First-principles data

Task: estimate the PET-OMat, quasi-harmonic to first order, at constant pressure, on a structure that the potential relaxed and DFT didn't result for CeTcFeB6 [Imm2].
Answer: heat capacity at constant pressure at 300 K by a learned potential 153.0 J/(mol K)

Q: What does PET-MAD, harmonic (on a structure that the potential relaxed and DFT didn't) give for RbTlNi3S4 [Fmm2] (element: Ni)?
A: The ratio of the lowest phonon gap's upper edge to its lower (1 if there is no gap) by a learned potential is 1.06, the zero-point energy by a learned potential is 35.4 meV per atom, the vibrational entropy at 298 K by a learned potential is 315.0 J/(mol K), the harmonic heat capacity at 298 K by a learned potential is 205.2 J/(mol K) and the mean frequency of Ni's vibrations by a learned potential is 196 cm⁻¹.